DFT results

compound	space group	functional	result
Ni₂CoFe₂	I4/mmm, tetragonal	MACE-MPA-0 (machine-learned potential)	conventional cell volume (Z = 2) 114.6 Å³
AgCaAs	P6̄m2, hexagonal	MS-PBEl	cell volume (3 atoms) 70.37 Å³; volume per atom 23.46 Å³
BiCsF₄	Pnma, orthorhombic	rev-vdW-DF2	cell volume (24 atoms) 418.8 Å³; volume per atom 17.45 Å³
Rb3Hg2ZnF9	P-3m1	DFT-r2SCAN	unit-cell volume 252.6 Å³; number of atoms in the cell 15
GaB₃N₃P	Cm, monoclinic	MACE-MPA-0+D3(BJ) (machine-learned potential)	unit-cell volume 180.5 Å³; number of atoms in the cell 16
Al2PAs	P3m1	DFT-HSE06	volume of the conventional unit cell 260.4 Å³; number of atoms in the cell 12
Ca4AuZn	P4/mmm	DFT-r2SCAN	conventional cell volume (6 atoms) 178.9 Å³
V₂ZrCaO₈	I4̄, tetragonal	DFT-r2SCAN	unit-cell volume 268.8 Å³; number of atoms in the cell 24
In₅Ru₂Y₄	P2/m, monoclinic	DFT-r2SCAN	conventional cell volume (Z = 1) 265.5 Å³; volume per atom 24.14 Å³
MgHgS2	P3m1	r2SCAN+D3(BJ)	unit cell volume 191.8 Å³; number of atoms in the cell 8
MnSrF₆	R3̄, rhombohedral	DFT-r2SCAN	unit cell volume (hexagonal axes) 292.1 Å³; number of formula units Z 3
ZnMg₂O₃	P3̄m1, trigonal	PET-OMat-S (machine-learned potential)	unit cell volume 58.99 Å³; number of atoms in the cell 6
LuNa₃Br₆	P2₁/c, monoclinic	DFT-PBE	volume of the unit cell 608.0 Å³; number of formula units Z 2; volume per atom 30.40 Å³
TiWHf₂C₄	R3m, rhombohedral	DFT-r2SCAN	unit-cell volume (hexagonal axes) 271.3 Å³; number of atoms in the cell 24
Zr₃O₄	I4/mmm, tetragonal	MACE-MPA-0 (machine-learned potential)	volume of the conventional unit cell (14 atoms) 182.6 Å³
ordered Al₀.₂₅Ga₀.₇₅H₃	R3̄m, rhombohedral	DFT-r2SCAN	volume of the conventional unit cell (hexagonal axes) 585.3 Å³; number of atoms in the cell 48